Computed values

* Mg6In5Bi (space group Cmmm): DFT-r2SCAN nearest-neighbour bond length d(Mg–In) 3.13 Å, nearest-neighbour bond length d(Mg–Bi) 3.22 Å
* K3Na3Nb8O35P5 (space group R32): DFT-r2SCAN nearest-neighbour bond length d(P–O) 1.50 Å, nearest-neighbour bond length d(Nb–O) 1.88 Å, nearest-neighbour bond length d(Na–O) 2.34 Å, nearest-neighbour bond length d(K–O) 2.82 Å
* C15H13Cl3LuN3O (space group P-1): r2SCAN+rVV10 nearest-neighbour bond length d(H–O) 0.98 Å, nearest-neighbour bond length d(H–C) 1.08 Å, nearest-neighbour bond length d(N–C) 1.34 Å, nearest-neighbour bond length d(H–Cl) 2.15 Å, nearest-neighbour bond length d(Lu–O) 2.29 Å, nearest-neighbour bond length d(Lu–Cl) 2.53 Å
* ZnTl4Cl6 (space group Cc): r2SCAN+rVV10 nearest-neighbour bond length d(Zn–Cl) 2.24 Å, nearest-neighbour bond length d(Tl–Cl) 3.01 Å
* InRb5I6 (space group C2/m): r2SCAN+rVV10 nearest-neighbour bond length d(In–I) 3.54 Å, nearest-neighbour bond length d(Rb–I) 3.62 Å
* Cs3ErP2O8 (space group P-3m1): DFT-r2SCAN nearest-neighbour bond length d(P–O) 1.53 Å, nearest-neighbour bond length d(Er–O) 2.23 Å, nearest-neighbour bond length d(Cs–O) 2.96 Å
* PuO2H2Br (space group P21/m): DFT-r2SCAN nearest-neighbour bond length d(O–H) 0.97 Å, nearest-neighbour bond length d(Pu–O) 2.40 Å, nearest-neighbour bond length d(H–Br) 2.64 Å
* SnGa3Ni4Ca2 (space group P-4m2): DFT-r2SCAN nearest-neighbour bond length d(Ni–Ga) 2.37 Å, nearest-neighbour bond length d(Ni–Sn) 2.51 Å, nearest-neighbour bond length d(Ca–Ni) 3.11 Å
* PuNpLi2Br8 (space group P-1): r2SCAN+rVV10 nearest-neighbour bond length d(Li–Br) 2.75 Å, nearest-neighbour bond length d(Pu–Br) 2.83 Å, nearest-neighbour bond length d(Np–Br) 2.85 Å
* CsHSeO3 (space group P-1): DFT-r2SCAN nearest-neighbour bond length d(H–O) 1.00 Å, nearest-neighbour bond length d(Se–O) 1.66 Å, nearest-neighbour bond length d(Cs–O) 3.07 Å
* AlPtNb6 (space group Pm-3): DFT-r2SCAN NN Nb–Nb separation 2.57 Å, nearest-neighbour bond length d(Nb–Pt) 2.89 Å, nearest-neighbour bond length d(Nb–Al) 2.90 Å
* PdCu2Rb2Br6 (space group C2/m): r2SCAN+rVV10 nearest-neighbour bond length d(Cu–Br) 2.33 Å, nearest-neighbour bond length d(Pd–Br) 2.46 Å, nearest-neighbour bond length d(Rb–Br) 3.41 Å
* TmEr3K4Te8 (space group R-3m): r2SCAN+rVV10 nearest-neighbour bond length d(Er–Te) 3.06 Å, nearest-neighbour bond length d(Tm–Te) 3.06 Å, nearest-neighbour bond length d(K–Te) 3.47 Å
* La8Ge3Se5 (space group R-3m): r2SCAN+rVV10 nearest-neighbour bond length d(La–Ge) 3.03 Å, nearest-neighbour bond length d(La–Se) 3.08 Å
* CsGaSnS4 (space group P21/m): r2SCAN+rVV10 nearest-neighbour bond length d(Ga–S) 2.29 Å, nearest-neighbour bond length d(Sn–S) 2.39 Å, nearest-neighbour bond length d(Cs–S) 3.49 Å
* Bi4Pd3Zr3 (space group I-43d): DFT-r2SCAN nearest-neighbour bond length d(Pd–Bi) 2.73 Å, nearest-neighbour bond length d(Zr–Pd) 2.95 Å